Calculated properties

Calculations on electrons in TeSe3O9 [Cc] with HSE06+SOC yield a highest power factor over relaxation time (300 K) of 5.4 ×10¹⁰ W/(m K² s), a highest power factor over relaxation time (600 K) of 7.3 ×10¹⁰ W/(m K² s) and a highest power factor over relaxation time (900 K) of 6.8 ×10¹⁰ W/(m K² s).